First-principles data

When Ca3La(BO3)3 (Ama2) is calculated with r²SCAN, the unit-cell volume (Z = 4) is 818.6 Å³ and the volume per atom is 12.79 Å³.
We ran r²SCAN on HfIr3 (Pm-3m) and found that its unit-cell volume is 61.26 Å³ and its number of formula units Z is 1.